Computed values

* a-Si-Al-O (cation ratio Si:Al = 64:36): DFT (r2SCAN) (remark: a learned potential made the glass) DC dielectric constant 4.950
* VWNi6 (space group Pmm2), (001) surface: DFT (r2SCAN) surface energy σ 2.52 J/m^2